Simulation summary

HSE06 with spin-orbit coupling predicts that Sr3Hf2O7 (space group Cmc21) has a Rashba parameter at the conduction band minimum (HSE06) of 0.36 eV Å, a single-axis share of the spin texture at the conduction band minimum in HSE06 of 100 %, a HSE06-calculated overall uniaxial share of spin polarisation at the conduction band edge of 99 %, a ΔE$_{valley}$ (VBM, HSE06) of 0.000 meV and a difference between the minimum direct gap and the fundamental gap (HSE06+SOC) of 0.00 eV.